First-principles data

Crystal, Space group, Functional, Mean Bader charge (Sr) [e], Mean Bader charge (Bi) [e], Mean Bader charge (O) [e]
Sr5Bi2O2, P4/mmm, r2SCAN+rVV10, 1.42, -2.00, -1.55